Simulation summary

Calculations on BaNbS$_3$ [P6$_3$/mmc] with HSE06 yield a calculated band gap of 0.00 eV.